First-principles data

| compound | space group | theory | self-trapped hole level depth [eV] | stabilisation energy of the self-trapped hole relative to the delocalised hole [eV] |
|---|---|---|---|---|
| Ca2Ge3O8 | C2/m | r2SCAN meta-GGA | 2.05 | 0.81 |
| In3GaO6 | R-3 | r2SCAN meta-GGA | 1.05 | 0.372 |